Simulation summary

OsBr$_6$F$_2$ in P2$_1$/c / r2SCAN+rVV10 shifted to the HSE06 gap / computed absorption onset relative to the band gap: 0.19 eV / optical absorption edge at 10 μm⁻¹ (direct transitions only): 2.02 eV / η$_{max}$ of an ideal 0.5 μm thick solar cell (direct transitions only): 22.5 %
AgCm$_2$Cl$_8$ in C2/m / r2SCAN+rVV10 shifted to the HSE06 gap / computed absorption onset relative to the band gap: 0.40 eV / optical absorption edge at 10 μm⁻¹ (direct transitions only): 1.78 eV / direct-transition absorption coefficient α(589 nm): 18 per μm / η$_{max}$ of an ideal 0.5 μm thick solar cell (direct transitions only): 20.8 %
PbInI2Cl in Cmcm / r2SCAN shifted to the HSE06 gap+SOC / computed absorption onset relative to the band gap: 0.05 eV / optical absorption edge at 10 μm⁻¹ (direct transitions only): 2.61 eV / direct-transition absorption coefficient α(589 nm): 0.87 per μm / η$_{max}$ of an ideal 0.5 μm thick solar cell (direct transitions only): 19.3 %
Rb3Hg2F9 in P-3m1 / r2SCAN shifted to the HSE06 gap / computed absorption onset relative to the band gap: 0.00 eV / optical absorption edge at 10 μm⁻¹ (direct transitions only): 0.68 eV / direct-transition absorption coefficient α(589 nm): 15 per μm / η$_{max}$ of an ideal 0.5 μm thick solar cell (direct transitions only): 12.9 %
Tl2MnCrF6 in I4/mmm / r2SCAN+U shifted to the HSE06 gap / computed absorption onset relative to the band gap: 0.73 eV / optical absorption edge at 10 μm⁻¹ (direct transitions only): 5.51 eV / direct-transition absorption coefficient α(589 nm): 0.00 per μm / η$_{max}$ of an ideal 0.5 μm thick solar cell (direct transitions only): 2.2 %
Sn$_3$Mn$_2$O$_8$ in C2/m / r2SCAN+U shifted to the HSE06 gap / computed absorption onset relative to the band gap: 1.09 eV / optical absorption edge at 10 μm⁻¹ (direct transitions only): 5.07 eV / direct-transition absorption coefficient α(589 nm): 0.00 per μm / η$_{max}$ of an ideal 0.5 μm thick solar cell (direct transitions only): 3.5 %
Zn$_2$PAt in I$\bar{4}$2d / r2SCAN+rVV10 shifted to the HSE06 gap / computed absorption onset relative to the band gap: 0.05 eV / optical absorption edge at 10 μm⁻¹ (direct transitions only): 3.39 eV / direct-transition absorption coefficient α(589 nm): 0.00 per μm / η$_{max}$ of an ideal 0.5 μm thick solar cell (direct transitions only): 16.7 %
C$_{18}$H$_{20}$N$_2$O$_{14}$S$_2$ in P$\bar{1}$ / r2SCAN+rVV10 shifted to the HSE06 gap / computed absorption onset relative to the band gap: 1.39 eV / optical absorption edge at 10 μm⁻¹ (direct transitions only): 4.26 eV / direct-transition absorption coefficient α(589 nm): 0.00 per μm / η$_{max}$ of an ideal 0.5 μm thick solar cell (direct transitions only): 1.2 %
PbB$_2$S$_4$ in Cccm / r2SCAN shifted to the HSE06 gap+SOC / computed absorption onset relative to the band gap: 0.38 eV / optical absorption edge at 10 μm⁻¹ (direct transitions only): 3.03 eV / direct-transition absorption coefficient α(589 nm): 0.00 per μm / η$_{max}$ of an ideal 0.5 μm thick solar cell (direct transitions only): 7.1 %
Ba3AlBi3 in Cmce / r2SCAN+rVV10 shifted to the HSE06 gap / computed absorption onset relative to the band gap: 0.28 eV / optical absorption edge at 10 μm⁻¹ (direct transitions only): 1.54 eV / direct-transition absorption coefficient α(589 nm): 26 per μm / η$_{max}$ of an ideal 0.5 μm thick solar cell (direct transitions only): 20.6 %
aluminum monotelluride in Fmm2 / r2SCAN+rVV10 shifted to the HSE06 gap / computed absorption onset relative to the band gap: 1.24 eV / optical absorption edge at 10 μm⁻¹ (direct transitions only): 3.00 eV / direct-transition absorption coefficient α(589 nm): 0.00 per μm / η$_{max}$ of an ideal 0.5 μm thick solar cell (direct transitions only): 4.4 %
WP$_4$O$_{12}$ in C2/m / r2SCAN+U shifted to the HSE06 gap / computed absorption onset relative to the band gap: 0.90 eV / optical absorption edge at 10 μm⁻¹ (direct transitions only): 3.15 eV / direct-transition absorption coefficient α(589 nm): 0.00 per μm / η$_{max}$ of an ideal 0.5 μm thick solar cell (direct transitions only): 2.4 %
BiCaSr$_2$P in P4/mmm / r2SCAN+rVV10 shifted to the HSE06 gap / computed absorption onset relative to the band gap: 0.15 eV / optical absorption edge at 10 μm⁻¹ (direct transitions only): 1.38 eV / direct-transition absorption coefficient α(589 nm): 27 per μm / η$_{max}$ of an ideal 0.5 μm thick solar cell (direct transitions only): 5.1 %
AuSbS$_3$ in P2$_1$/c / r2SCAN+rVV10 shifted to the HSE06 gap / computed absorption onset relative to the band gap: 0.36 eV / optical absorption edge at 10 μm⁻¹ (direct transitions only): 2.12 eV / direct-transition absorption coefficient α(589 nm): 9.3 per μm / η$_{max}$ of an ideal 0.5 μm thick solar cell (direct transitions only): 21.9 %
Bi$_2$Na$_3$SbS$_6$ in C2/m / r2SCAN shifted to the HSE06 gap / computed absorption onset relative to the band gap: 0.62 eV / optical absorption edge at 10 μm⁻¹ (direct transitions only): 2.88 eV / direct-transition absorption coefficient α(589 nm): 0.52 per μm / η$_{max}$ of an ideal 0.5 μm thick solar cell (direct transitions only): 13.8 %
C$_6$H$_8$ClCuN$_2$ in C2/c / r2SCAN+rVV10 shifted to the HSE06 gap / computed absorption onset relative to the band gap: 0.00 eV / optical absorption edge at 10 μm⁻¹ (direct transitions only): 2.60 eV / direct-transition absorption coefficient α(589 nm): 0.00 per μm / η$_{max}$ of an ideal 0.5 μm thick solar cell (direct transitions only): 11.4 %
CuGd$_2$KS$_4$ in Cmcm / r2SCAN shifted to the HSE06 gap / computed absorption onset relative to the band gap: 0.36 eV / optical absorption edge at 10 μm⁻¹ (direct transitions only): 3.26 eV / direct-transition absorption coefficient α(589 nm): 0.0063 per μm / η$_{max}$ of an ideal 0.5 μm thick solar cell (direct transitions only): 11.0 %
potassium tetrathiovanadate in Pnma / r2SCAN+rVV10 shifted to the HSE06 gap / computed absorption onset relative to the band gap: 0.19 eV / optical absorption edge at 10 μm⁻¹ (direct transitions only): 2.92 eV / direct-transition absorption coefficient α(589 nm): 0.00 per μm / η$_{max}$ of an ideal 0.5 μm thick solar cell (direct transitions only): 7.0 %
CuBiCsCl$_6$ in C2 / r2SCAN+rVV10 shifted to the HSE06 gap / computed absorption onset relative to the band gap: 0.05 eV / optical absorption edge at 10 μm⁻¹ (direct transitions only): 4.58 eV / direct-transition absorption coefficient α(589 nm): 0.00 per μm / η$_{max}$ of an ideal 0.5 μm thick solar cell (direct transitions only): 5.8 %
SnMnRb$_2$O$_4$ in I$\bar{4}$ / r2SCAN+U shifted to the HSE06 gap / computed absorption onset relative to the band gap: 0.12 eV / optical absorption edge at 10 μm⁻¹ (direct transitions only): 4.17 eV / direct-transition absorption coefficient α(589 nm): 0.00 per μm / η$_{max}$ of an ideal 0.5 μm thick solar cell (direct transitions only): 12.7 %
LiCu2TaSe4 in P-42m / r2SCAN+rVV10 shifted to the HSE06 gap / computed absorption onset relative to the band gap: 0.67 eV / optical absorption edge at 10 μm⁻¹ (direct transitions only): 3.34 eV / direct-transition absorption coefficient α(589 nm): 0.00 per μm / η$_{max}$ of an ideal 0.5 μm thick solar cell (direct transitions only): 3.3 %
CdMgSe$_2$ in Pc / r2SCAN+rVV10 shifted to the HSE06 gap / computed absorption onset relative to the band gap: 0.07 eV / optical absorption edge at 10 μm⁻¹ (direct transitions only): 3.47 eV / direct-transition absorption coefficient α(589 nm): 0.00 per μm / η$_{max}$ of an ideal 0.5 μm thick solar cell (direct transitions only): 16.1 %
C15H15AsMoO3Si in P-1 / r2SCAN+rVV10 shifted to the HSE06 gap / computed absorption onset relative to the band gap: 0.00 eV / optical absorption edge at 10 μm⁻¹ (direct transitions only): 3.15 eV / direct-transition absorption coefficient α(589 nm): 0.00 per μm / η$_{max}$ of an ideal 0.5 μm thick solar cell (direct transitions only): 7.2 %
Rb2SrZrSe4 in P2/m / r2SCAN+rVV10 shifted to the HSE06 gap / computed absorption onset relative to the band gap: 0.25 eV / optical absorption edge at 10 μm⁻¹ (direct transitions only): 2.87 eV / direct-transition absorption coefficient α(589 nm): 2.0 per μm / η$_{max}$ of an ideal 0.5 μm thick solar cell (direct transitions only): 21.7 %